Simulation summary

| Compound | Symmetry | Functional | Result |
|---|---|---|---|
| Al6MnSn2 | P-62m | LDA | volume of the unit cell (9 atoms) 159.0 Å³ |
| Pt2Ta | Cmcm | r²SCAN | unit cell volume 193.4 Å³; number of atoms in the cell 12 |
| LiRu3Sc4 | P4/mmm | r²SCAN | volume of the unit cell (8 atoms) 145.2 Å³ |
| SSi2Te3 | Cm | LDA | conventional cell volume 369.4 Å³; number of atoms in the cell 12 |
| Au2BaSi | I41/amd | r²SCAN | unit cell volume (Z = 4) 462.1 Å³ |
| Ca2LaPd | Pnma | r²SCAN | unit cell volume 515.4 Å³; number of formula units Z 4 |
| CdHgTe2 | Cm | MACE-MPA-0 (machine-learned potential) | volume of the conventional unit cell 885.6 Å³; number of atoms in the cell 24; volume per atom 36.90 Å³ |
| BaGaSr2 | P4mm | r²SCAN+SOC | volume of the unit cell (4 atoms) 176.9 Å³ |
| Pb2Si3 | C2/m | r²SCAN | cell volume V (Z = 4) 539.9 Å³ |
| BaPd5 | P6/mmm | r²SCAN | unit cell volume (6 atoms) 116.0 Å³ |
| GaPS2Se2 | C2 | r²SCAN+rVV10 | cell volume V (12 atoms) 287.5 Å³ |
| GeSn | R-3m | GGA-PBE | unit cell volume (hexagonal axes) 361.3 Å³; number of formula units Z 6 |